Computed values

Crystal & Symmetry & Method & Bulk modulus B0 [GPa] \\
\hline
zinc-blende GaBi & F-43m, No. 216 & r2SCAN & 43 \\